With PET-OMAD-S (machine-learned potential), we obtain for Cu3AgTiTe4 [I222] a unit cell volume of 435.6 Å³ and a number of formula units Z of 2.
Calculations on EuNi5P3 [Cmcm] with r2SCAN meta-GGA yield a unit cell volume (Z = 4) of 473.8 Å³ and a volume per atom of 13.16 Å³.
Calculations on TiWN [Cm] with DFT (PBEsol) yield a unit cell volume (18 atoms) of 213.4 Å³.
Calculations on NbNiRhAl3 [I4/mmm] with r2SCAN meta-GGA yield a unit cell volume of 334.1 Å³ and a number of formula units Z of 4.
Calculations on Cs$_{4}$BaP$_{6}$O$_{18}$ [P31c] with r2SCAN meta-GGA yield a unit cell volume (58 atoms) of 1061 Å³ and a volume per atom of 18.29 Å³.
With GFN1-xTB (tight binding), we obtain for ordered Sn$_{0.25}$Ge$_{0.75}$ [P3m1] a unit cell volume of 104.5 Å³ and a number of atoms in the cell of 4.
Calculations on AuInO$_{2}$ [R$\bar{3}$m] with SevenNet-l3i5 (machine-learned potential) yield a unit cell volume (hexagonal axes, Z = 3) of 185.1 Å³.
With r2SCAN meta-GGA, we obtain for TlF$_{3}$ [R$\bar{3}$c] a unit cell volume (hexagonal axes, Z = 6) of 376.3 Å³.
Calculations on Cs$_{3}$Au$_{2}$Br [P4/mmm] with HSE06 hybrid DFT yield a unit cell volume (6 atoms) of 252.4 Å³.
With PET-MAD-S 1.6 (machine-learned potential), we obtain for In$_{2}$Ga$_{3}$BAs$_{6}$ [Pmm2] a unit cell volume (Z = 1) of 274.0 Å³.
Calculations on AgAuS [Cmcm] with r2SCAN+rVV10 yield a unit cell volume of 242.4 Å³ and a number of atoms in the cell of 12.
Calculations on MnFeGaAs [P2$_{1}$] with DFT (PBEsol) yield a unit cell volume (8 atoms) of 100.5 Å³.
Calculations on Hg$_{2}$SSe [P3m1] with DFT-LDA yield a unit cell volume of 105.2 Å³ and a number of formula units Z of 1.
With r2SCAN+U, we obtain for Sr$_{3}$PbNiO$_{6}$ [R$\bar{3}$c] a unit cell volume (hexagonal axes, Z = 6) of 928.6 Å³ and a volume per atom of 14.07 Å³.
Calculations on ScV$_{2}$O$_{6}$ [P2$_{1}$/c] with r2SCAN+U yield a unit cell volume of 363.2 Å³, a number of formula units Z of 4 and a volume per atom of 10.09 Å³.
Calculations on MgCu$_{2}$SiS$_{2}$Se$_{2}$ [Fmm2] with r2SCAN meta-GGA yield a unit cell volume of 645.3 Å³ and a number of atoms in the cell of 32.
With PBE0, we obtain for rock-salt CaO [Fm-3m] a unit cell volume (Z = 4) of 110.4 Å³.
With r2SCAN+SOC, we obtain for A15 Mo$_{3}$Ir a unit cell volume (8 atoms) of 122.6 Å³.
With DFT (PBE), we obtain for Ho2ReIrB4 [Pmn21] a unit cell volume of 200.5 Å³ and a number of formula units Z of 2.
Calculations on ordered Si$_{0.5}$Ge$_{0.5}$ [Ama2] with PET-MAD-S 1.6 (machine-learned potential) yield a unit cell volume (16 atoms) of 342.4 Å³ and a volume per atom of 21.40 Å³.
With optB88-vdW, we obtain for SnSiC$_{2}$ [R3m] a unit cell volume (hexagonal axes) of 164.4 Å³ and a number of formula units Z of 3.
Calculations on Ni6Si2Ge [P-6] with r2SCAN meta-GGA yield a unit cell volume (9 atoms) of 99.79 Å³ and a volume per atom of 11.09 Å³.
Calculations on Hf$_{3}$Fe [Cmcm] with DFT (PBEsol) yield a unit cell volume of 295.6 Å³, a number of formula units Z of 4 and a volume per atom of 18.47 Å³.
With r2SCAN meta-GGA, we obtain for YMg2Cr3S8 [R-3m] a unit cell volume (hexagonal axes) of 849.2 Å³ and a number of atoms in the cell of 42.